Calculations on LiV3O3F7 in P1 with r²SCAN+U yield a volume of the unit cell (Z = 2) of 334.9 Å³ and a volume per atom of 11.96 Å³.

Calculations on AgCdGaTe₃ in Cm with r²SCAN+rVV10 yield a volume of the unit cell of 380.0 Å³ and a number of atoms in the cell of 12.

With DFT (LDA), we obtain for galena (PbS) a volume of the unit cell of 200.6 Å³ and a number of atoms in the cell of 8.

Calculations on Na₂O in P4₂/mnm with DFT-HSE06 yield a volume of the unit cell (Z = 2) of 98.17 Å³ and a volume per atom of 16.36 Å³.

With DFT-PBEsol, we obtain for SrSc₂TiO₆ in P4/mmm a volume of the unit cell of 123.5 Å³ and a number of formula units Z of 1.

Calculations on Rb₂LiBi in Cmcm with DFT-r2SCAN yield a volume of the unit cell of 664.9 Å³, a number of formula units Z of 4 and a volume per atom of 41.56 Å³.

Calculations on HfSn₂S₄Se₂ in P3̄m1 with optB88-vdW yield a volume of the unit cell of 219.1 Å³, a number of atoms in the cell of 9 and a volume per atom of 24.34 Å³.

Calculations on GeSiCSn in P3m1 with DFT-r2SCAN yield a volume of the unit cell of 148.3 Å³ and a number of formula units Z of 2.

Calculations on HfGeTe in P4/nmm with r²SCAN+D4 yield a volume of the unit cell (6 atoms) of 127.4 Å³.

With DFT-r2SCAN, we obtain for Cu₃In₂Ge in Amm2 a volume of the unit cell of 199.0 Å³, a number of formula units Z of 2 and a volume per atom of 16.58 Å³.

With DFT-PBEsol, we obtain for GaAl3N2Sb2 in P3m1 a volume of the unit cell (8 atoms) of 137.4 Å³ and a volume per atom of 17.17 Å³.

Calculations on Li₂MgSiSe₃S in P1 with PET-OMAD-S (machine-learned potential) yield a volume of the unit cell of 179.8 Å³ and a number of formula units Z of 1.

Calculations on CsNaWS₄ in I4̄ with r²SCAN+rVV10 yield a volume of the unit cell of 431.5 Å³ and a number of formula units Z of 2.

Calculations on CePO4 in P21/c with PBE0 yield a volume of the unit cell of 302.6 Å³, a number of atoms in the cell of 24 and a volume per atom of 12.61 Å³.

With DFT-r2SCAN, we obtain for ScPt₂Zn in P4/mmm a volume of the unit cell of 63.61 Å³ and a number of formula units Z of 1.

Calculations on ThCr₂Ge₂ in I4/mmm with DFT-PBEsol yield a volume of the unit cell of 177.7 Å³, a number of atoms in the cell of 10 and a volume per atom of 17.77 Å³.

With HSEsol, we obtain for Rb₂SnAs₂S₆ in P3̄ a volume of the unit cell of 289.3 Å³ and a number of atoms in the cell of 11.

Calculations on Ca₂CoPtN in P4/mmm with DFT-r2SCAN yield a volume of the unit cell of 85.97 Å³ and a number of formula units Z of 1.

With r²SCAN+D3(BJ), we obtain for Sc₂NS in P6₃/mmc a volume of the unit cell (Z = 2) of 113.1 Å³ and a volume per atom of 14.14 Å³.

With DFT-r2SCAN, we obtain for CuAlTe₂ in I4̄2d a volume of the unit cell of 438.4 Å³ and a number of atoms in the cell of 16.

With revPBE, we obtain for YbAs in Fm3̄m a volume of the unit cell of 201.5 Å³ and a number of atoms in the cell of 8.

With r²SCAN+rVV10, we obtain for Na₂In₂As₃ in C2/m a volume of the unit cell of 688.0 Å³ and a number of atoms in the cell of 28.

With r²SCAN+SOC, we obtain for ZrAu₂Al in Fm3̄m a volume of the unit cell of 287.4 Å³, a number of formula units Z of 4 and a volume per atom of 17.97 Å³.

Calculations on LaHfNO₂ in Pmma with r²SCAN+rVV10 yield a volume of the unit cell (Z = 2) of 139.1 Å³.